## CeNiUO₆ [P3̄1c]
HSE results
largest unsigned sphere-projected magnetic moment among nickel sites: 1.70 μB

## MoNiP₂(0001) slab [P6₃/mmc], terminated by a half-occupied layer of Ni, with P beneath
r²SCAN results
surface energy per unit area: 1.97 J m⁻²

## Am2Ta2O7 [Fd-3m]
r²SCAN results
local magnetic moment on Am: 5.82 μB
local magnetic moment on Ta: 0.15 μB

## CsScCdBr6 [P312]
GGA-PBEsol results
remark: doubtful
conduction-band effective mass: 1.06 m₀

## Co₈Rh₃ [C2/m]
GGA-PBEsol results
spin polarization near the Fermi level: -25.29 %
maximum local spin moment: 1.678 μB

## La₃Pt₄Zn₄ [Immm]
r²SCAN results
reflectivity at 450 nm: 44 %
reflectivity at 550 nm: 52 %
reflectivity at 633 nm: 56 %
reflectivity at 650 nm: 56 %

## SrCaGa₂Si₂ [P6₃/mmc]
r²SCAN results
Ga 4s orbital occupancy per atom: 1.1
occupied Ga 4s band center relative to the Fermi level: -7.75 eV
Ga 4p orbital occupancy per atom: 2.7
occupied Ga 4p band center relative to the Fermi level: -3.44 eV
Si 3p orbital occupancy per atom: 3.3
occupied Si 3p band center relative to the Fermi level: -3.29 eV

## neodymium monosulfide (100) on a dinickel silicide (100) substrate
r2SCAN+rVV10 results
work of separation: 2.23 J m⁻²
shortest interfacial contact distance: 2.15 angstrom
contact potential: -2.13 eV

## YPdPt2Si2 [P-3m1]
r²SCAN results
imaginary part of the interband dielectric function at 0.5 eV: 32
imaginary part of the interband dielectric function at 0.75 eV: 25
imaginary part of the interband dielectric function at 1 eV: 32
imaginary part of the interband dielectric function at 1.25 eV: 30
imaginary part of the interband dielectric function at 1.5 eV: 22
imaginary part of the interband dielectric function at 2 eV: 11

## Th₂NBr₃ [C2/m]
r2SCAN+rVV10 shifted to the HSE06 gap results
long-wavelength refractive index: 2.97
ε_inf: 8.83
real part of the complex refractive index at 589 nm: 2.57
static electronic birefringence: 0.410
589 nm birefringence: 1.252
direct-transition absorption onset at α = 1 × 10⁴ cm⁻¹: 0.85 eV

## Co₅PtNi₂ [I4/mmm]
HSEsol results
calculated E_gap: 0.00 eV

## Na₃Sn₂ClF₆ [R3̄c], F vacancy (V_F)
r2SCAN with HSE06 band edges results
donor level (+1/0) above E_v: 2.47 eV
donor ionization energy (+1/0): 1.77 eV

## thorium nitride bromide [P4/nmm]
r2SCAN+rVV10 results
max. phonon frequency: 669 1/cm
highest Γ-point LO phonon wavenumber: 630 1/cm
average phonon frequency: 236 1/cm
Debye temperature Θ_D based on the mean phonon frequency ⟨ω⟩: 454 K
max. phononic bandgap width: 153 1/cm
ZPVE: 44.0 meV atom⁻¹

## NbNi₄Ga [C2/m], +2% (010) biaxial strain, out-of-plane dimension fixed
GGA-PBEsol results
lowest zone-center optical phonon frequency (negative if imaginary): 104.0 1/cm

## NbCoRuPt [Pmmm]
r²SCAN results
ΔE_f: -0.38 eV/atom

## BaCaZnAu2 [I-4m2]
GGA-PBEsol results
remark: without LO-TO splitting
highest optical phonon frequency at Γ: 206 1/cm